Computed values

Crystal & Space group & Method & Result \\
\hline
SrVRuAs₂ & I4̄m2 & DFT-r2SCAN & main component V_zz of the EFG tensor at As 5.58 ×10²¹ V/m²; EFG asymmetry (As) 0.56; magnitude of the As quadrupole coupling constant 42.0 MHz; position of the highest-frequency peak in the arsenic NQR spectrum 22.1 MHz \\
MnC4N6 & P42/mnm & DFT-r2SCAN & main component V_zz of the EFG tensor at Mn 5.53 ×10²¹ V/m²; EFG asymmetry (Mn) 0.04; magnitude of the Mn quadrupole coupling constant 44.1 MHz; position of the highest-frequency peak in the manganese NQR spectrum 13.2 MHz; main component V_zz of the EFG tensor at C -2.57 ×10²¹ V/m²; EFG asymmetry (C) 0.08 \\
Sc2Ni & Pnma & DFT-r2SCAN & main component V_zz of the EFG tensor at Ni 3.68 ×10²¹ V/m²; EFG asymmetry (Ni) 0.24; magnitude of the Ni quadrupole coupling constant 14.4 MHz; position of the highest-frequency peak in the nickel NQR spectrum 7.27 MHz \\
Sc2MgAu2Zn2Al & P-4m2 & DFT-r2SCAN & main component V_zz of the EFG tensor at Mg -0.12 ×10²¹ V/m²; EFG asymmetry (Mg) 0.00; magnitude of the Mg quadrupole coupling constant 0.588 MHz; position of the highest-frequency peak in the magnesium NQR spectrum 0.176 MHz; main component V_zz of the EFG tensor at Zn 0.04 ×10²¹ V/m² \\
Hf3CuAl3Si2 & P-62m & DFT-r2SCAN & main component V_zz of the EFG tensor at Hf -2.52 ×10²¹ V/m²; EFG asymmetry (Hf) 0.95; magnitude of the Hf quadrupole coupling constant 205 MHz; position of the highest-frequency peak in the hafnium NQR spectrum 39.7 MHz; main component V_zz of the EFG tensor at Cu -1.95 ×10²¹ V/m²; EFG asymmetry (Cu) 0.00 \\
Y₂Sc₄C₃Bi₃ & C2/c & DFT-r2SCAN & main component V_zz of the EFG tensor at Y 0.83 ×10²¹ V/m²; EFG asymmetry (Y) 0.55 \\
LiNpClF₄ & C2/m & r2SCAN+U & main component V_zz of the EFG tensor at Li 0.104 ×10²¹ V/m²; EFG asymmetry (Li) 0.66; magnitude of the Li quadrupole coupling constant 0.100 MHz; position of the highest-frequency peak in the lithium NQR spectrum 0.054 MHz; main component V_zz of the EFG tensor at Cl 4.88 ×10²¹ V/m²; EFG asymmetry (Cl) 0.56 \\
Ra₂La₂Cu₂Ti₂O₁₁ & P4/mmm & r2SCAN+U & main component V_zz of the EFG tensor at Ti -4.68 ×10²¹ V/m²; EFG asymmetry (Ti) 0.00; magnitude of the Ti quadrupole coupling constant 28.0 MHz; position of the highest-frequency peak in the titanium NQR spectrum 5.99 MHz \\
Sr₂Ag₃Zn₄Ga & P4̄m2 & DFT-r2SCAN & main component V_zz of the EFG tensor at Sr 1.57 ×10²¹ V/m²; EFG asymmetry (Sr) 0.21; magnitude of the Sr quadrupole coupling constant 11.6 MHz; position of the highest-frequency peak in the strontium NQR spectrum 1.92 MHz; main component V_zz of the EFG tensor at Ga -2.91 ×10²¹ V/m²; EFG asymmetry (Ga) 0.00 \\
C₁₄H₁₀ClNO₂ & Cc & r2SCAN+rVV10 & main component V_zz of the EFG tensor at N -9.88 ×10²¹ V/m²; EFG asymmetry (N) 0.30; magnitude of the N quadrupole coupling constant 4.88 MHz; position of the highest-frequency peak in the nitrogen NQR spectrum 4.03 MHz; main component V_zz of the EFG tensor at Cl 34.8 ×10²¹ V/m²; EFG asymmetry (Cl) 0.12 \\
TlBaLaBr6 & P-31c & r2SCAN+rVV10 & main component V_zz of the EFG tensor at Tl 4.46 ×10²¹ V/m²; EFG asymmetry (Tl) 0.00; main component V_zz of the EFG tensor at Ba 4.73 ×10²¹ V/m²; EFG asymmetry (Ba) 0.00; magnitude of the Ba quadrupole coupling constant 27.0 MHz; position of the highest-frequency peak in the barium NQR spectrum 13.5 MHz \\
NbAt₂Cl₂ & Immm & r2SCAN+rVV10 & main component V_zz of the EFG tensor at Nb -3.30 ×10²¹ V/m²; EFG asymmetry (Nb) 0.75; magnitude of the Nb quadrupole coupling constant 25.5 MHz; position of the highest-frequency peak in the niobium NQR spectrum 4.05 MHz; main component V_zz of the EFG tensor at Cl 4.69 ×10²¹ V/m²; EFG asymmetry (Cl) 0.23 \\
SrMg₃Cl₈ & R3̄m & r2SCAN+rVV10 & main component V_zz of the EFG tensor at Sr -7.13 ×10²¹ V/m²; EFG asymmetry (Sr) 0.00; magnitude of the Sr quadrupole coupling constant 52.6 MHz; position of the highest-frequency peak in the strontium NQR spectrum 8.76 MHz; main component V_zz of the EFG tensor at Mg 0.30 ×10²¹ V/m²; EFG asymmetry (Mg) 0.14 \\
Nb₂CuSn & P4/mmm & DFT-r2SCAN & main component V_zz of the EFG tensor at Nb -5.94 ×10²¹ V/m²; EFG asymmetry (Nb) 0.74; magnitude of the Nb quadrupole coupling constant 45.9 MHz; position of the highest-frequency peak in the niobium NQR spectrum 7.30 MHz; main component V_zz of the EFG tensor at Cu -4.96 ×10²¹ V/m²; EFG asymmetry (Cu) 0.00 \\
Y3Bi2Te & Immm & r2SCAN+rVV10 & main component V_zz of the EFG tensor at Bi -2.13 ×10²¹ V/m²; EFG asymmetry (Bi) 0.83; magnitude of the Bi quadrupole coupling constant 21.7 MHz; position of the highest-frequency peak in the bismuth NQR spectrum 3.41 MHz; main component V_zz of the EFG tensor at Te 1.96 ×10²¹ V/m²; EFG asymmetry (Te) 0.43 \\
HfZrCu2Ga2 & P-6m2 & DFT-r2SCAN & main component V_zz of the EFG tensor at Ga 9.22 ×10²¹ V/m²; EFG asymmetry (Ga) 0.00; magnitude of the Ga quadrupole coupling constant 38.1 MHz; position of the highest-frequency peak in the gallium NQR spectrum 19.1 MHz \\
PbUO₂(SeO₃)₂ & Pmc2₁ & DFT-r2SCAN & main component V_zz of the EFG tensor at U 80.3 ×10²¹ V/m²; EFG asymmetry (U) 0.28 \\
SrMnO3 & C2/m & r2SCAN+U & main component V_zz of the EFG tensor at Sr 4.62 ×10²¹ V/m²; EFG asymmetry (Sr) 0.34; magnitude of the Sr quadrupole coupling constant 34.1 MHz; position of the highest-frequency peak in the strontium NQR spectrum 5.63 MHz \\
K2Be2SnF8 & R-3m & DFT-r2SCAN & main component V_zz of the EFG tensor at K -1.97 ×10²¹ V/m²; EFG asymmetry (K) 0.00; magnitude of the K quadrupole coupling constant 2.87 MHz; position of the highest-frequency peak in the potassium NQR spectrum 1.43 MHz; main component V_zz of the EFG tensor at Be -0.105 ×10²¹ V/m²; EFG asymmetry (Be) 0.00 \\
Nb2Ni3Zn & Fmmm & DFT-r2SCAN & main component V_zz of the EFG tensor at Zn 4.66 ×10²¹ V/m²; EFG asymmetry (Zn) 0.02; magnitude of the Zn quadrupole coupling constant 13.8 MHz; position of the highest-frequency peak in the zinc NQR spectrum 4.13 MHz \\
Ba3FeUSe6 & R-3c & r2SCAN+rVV10 & main component V_zz of the EFG tensor at Ba 4.50 ×10²¹ V/m²; EFG asymmetry (Ba) 0.61; magnitude of the Ba quadrupole coupling constant 25.7 MHz; position of the highest-frequency peak in the barium NQR spectrum 13.6 MHz; main component V_zz of the EFG tensor at Fe -13.2 ×10²¹ V/m²; EFG asymmetry (Fe) 0.13 \\
Y₃InSe₂ & Immm & r2SCAN+rVV10 & main component V_zz of the EFG tensor at In 13.6 ×10²¹ V/m²; EFG asymmetry (In) 0.42; magnitude of the In quadrupole coupling constant 253 MHz; position of the highest-frequency peak in the indium NQR spectrum 41.6 MHz; main component V_zz of the EFG tensor at Se 1.17 ×10²¹ V/m²; EFG asymmetry (Se) 0.20 \\
Rb3Pu3SnTe8 & R-3m & r2SCAN+rVV10 & main component V_zz of the EFG tensor at Rb -3.35 ×10²¹ V/m²; EFG asymmetry (Rb) 0.24; magnitude of the Rb quadrupole coupling constant 10.8 MHz; position of the highest-frequency peak in the rubidium NQR spectrum 5.46 MHz; main component V_zz of the EFG tensor at Sn -2.46 ×10²¹ V/m²; EFG asymmetry (Sn) 0.00 \\
Sr₃Pd₄Si₂ & C2/m & DFT-r2SCAN & main component V_zz of the EFG tensor at Si 2.75 ×10²¹ V/m²; EFG asymmetry (Si) 0.00 \\